Computed values

Q: What does r2SCAN meta-GGA give for TiPdZn6 in C2/m?
A: The average Zn-site bond length (12 nearest neighbors) is 2.740 Å.